First-principles data

When MgCdHg8S8Se2 (space group C2, no. 5) is calculated with DFT (PBEsol), the cell volume is 1032 Å³ and the number of atoms in the cell is 40.